Computed values

Task: estimate the PBEsol result for V2SbTe in P-6m2 (remark: not the ground state).
Answer: magnetic moment per formula unit 3.30 μB

Task: estimate the PBE0 result for EuCdGeS4 in Ama2 (remark: in its own antiferromagnetic order).
Answer: magnetic moment 0.00 μB per formula unit